We ran DFT (r2SCAN) on intermetallic Ca4Pd2Zn3 [C2/m, #12] and found that its n(Pd 4d) per atom summed over filled states is 9.7, its centroid of the occupied Pd 4d PDOS (EF = 0) is -3.26 eV, its n(Zn 3d) per atom summed over filled states is 10 and its centroid of the occupied Zn 3d PDOS (EF = 0) is -7.31 eV.
When cerium protactinium sulfide (CePaS4) [I41/amd, #141] is calculated with DFT (r2SCAN), the formation energy relative to the convex hull is 0.0 meV/atom, the cohesive energy is 5.77 eV atom⁻¹ and the density is 5.84 g/cm^3.
We ran hybrid DFT (HSE06) on interstitial silver in amorphous Ga40O60 (mean value for the sites sampled) (remark: this method missed its lab check; a learned potential made the glass; only 2 of 6 sites gave a value) and found that its vertical trap level above the valence band edge for q = +2 → +3 is -0.54 eV and its vertical (Franck–Condon) +2 → +3 transition level below the CBM is 4.27 eV.
We ran DFT (r2SCAN) on silver zinc chloride (Ag2ZnCl4) [I-4, #82] and found that its harmonic average of the effective mass of holes over crystal directions is 2.424 mₑ.